Calculated properties

| formula | space group | functional | result |
|---|---|---|---|
| tetragonal CoGe<sub>2</sub>Ta | P4/nmm | HSEsol | cell volume V 112.8 Å³; number of formula units Z 2 |
| Sr2ScTaO6 | P4/mmm | HSE06 | volume of the unit cell 133.2 Å³; number of formula units Z 1 |